{"formula": "LaTiSi2", "sg": "Pmn21", "xc": "PBEsol", "volume of the unit cell (Z = 2) [Å³]": 153.5}